{"compound": "orthorhombic TiSn3O8", "space_group": "Immm, no. 71", "system": "titanium-on-tin antisite defect, site 2b at 0 0.5 0.5, in the growth that favours it most", "method": "r2SCAN with HSE06 band edges", "formation energy with the Fermi level at midgap [eV]": 0.00}
{"compound": "monoclinic SbAsO4", "space_group": "P21/m, no. 11", "system": "silicon atom occupying an arsenic lattice site, in the growth that favours it most", "method": "r2SCAN+rVV10 with HSE06 band edges", "remark": "further charges may be stable", "formation energy with the Fermi level at midgap [eV]": 0.28}
{"compound": "monoclinic Sr2Ge3O8", "space_group": "C2/m, no. 12", "system": "arsenic atom occupying a germanium lattice site, site 2a at 0 0 0, in the growth that favours it most", "method": "r2SCAN with HSE06 band edges", "formation energy with the Fermi level at midgap [eV]": 0.12}
{"compound": "monoclinic Bi2O2Se", "space_group": "C2/c, no. 15", "system": "nitrogen atom occupying an oxygen lattice site, in the growth that favours it most", "method": "r2SCAN+rVV10 with HSE06 band edges", "remark": "further charges may be stable", "formation energy with the Fermi level at midgap [eV]": 2.67}
{"compound": "tetragonal SiSe2", "space_group": "I4/mcm, no. 140", "system": "boron atom occupying a silicon lattice site, in the growth that favours it most", "method": "r2SCAN+rVV10 with HSE06 band edges", "formation energy with the Fermi level at midgap [eV]": 0.74}
{"compound": "hexagonal Cs2Ni3S4", "space_group": "P63/mmc, no. 194", "system": "fluorine atom occupying a sulfur lattice site, site 4f at 1/3 2/3 0.65, in the growth that favours it most", "method": "r2SCAN+rVV10 with HSE06 band edges", "formation energy with the Fermi level at midgap [eV]": 1.75}
{"compound": "tetragonal SrLa2S2F4", "space_group": "I4/mmm, no. 139", "system": "yttrium atom occupying a strontium lattice site, in the growth that favours it most", "method": "r2SCAN with HSE06 band edges", "remark": "further charges may be stable", "formation energy with the Fermi level at midgap [eV]": -1.02}
{"compound": "β-V2O5", "system": "interstitial lithium, in equilibrium with the phases into which the crystal would decompose", "method": "r2SCAN+rVV10 with HSE06 band edges", "remark": "further charges may be stable", "formation energy with the Fermi level at midgap [eV]": -0.61}
{"compound": "monoclinic V2O3(SeO4)2", "space_group": "C2/c, no. 15", "system": "interstitial hydrogen, in equilibrium with the phases into which the crystal would decompose", "method": "r2SCAN with HSE06 band edges", "formation energy with the Fermi level at midgap [eV]": 0.19}
{"compound": "orthorhombic Ca2Sn", "space_group": "Pnma, no. 62", "system": "sodium atom occupying a calcium lattice site, site 4c at 0.16 0.25 0.57, in the growth that favours it most", "method": "r2SCAN with HSE06 band edges", "formation energy with the Fermi level at midgap [eV]": -0.06}
{"compound": "tetragonal Zn4BeS5", "space_group": "I-4m2, no. 119", "system": "vacant zinc site, site 4e at 0 0 0.2, in the growth that favours it most", "method": "r2SCAN with HSE06 band edges", "remark": "further charges may be stable", "formation energy with the Fermi level at midgap [eV]": 0.69}
{"compound": "triclinic CaSn2F6", "space_group": "P-1, no. 2", "system": "interstitial hydrogen, in the growth that favours it most", "method": "r2SCAN+rVV10 with HSE06 band edges", "formation energy with the Fermi level at midgap [eV]": 1.61}
{"compound": "monoclinic BaS2", "space_group": "C2/c, no. 15", "system": "arsenic atom occupying a sulfur lattice site, in the growth that favours it most", "method": "r2SCAN+rVV10 with HSE06 band edges", "formation energy with the Fermi level at midgap [eV]": 2.33}
{"compound": "orthorhombic SrZrO3", "space_group": "Pnma, no. 62", "system": "praseodymium atom occupying a strontium lattice site, in the growth that favours it most", "method": "r2SCAN with HSE06 band edges", "remark": "further charges may be stable", "formation energy with the Fermi level at midgap [eV]": -2.05}
{"compound": "10H-ZnS", "system": "phosphorus atom occupying a sulfur lattice site, site 2b at 1/3 2/3 0.88, in the growth that favours it most", "method": "r2SCAN with HSE06 band edges", "formation energy with the Fermi level at midgap [eV]": 0.64}
{"compound": "orthorhombic CaAg2SiSe4", "space_group": "I222, no. 23", "system": "silicon-on-selenium antisite defect, in the growth that favours it most", "method": "r2SCAN+rVV10 with HSE06 band edges", "remark": "further charges may be stable", "formation energy with the Fermi level at midgap [eV]": 2.13}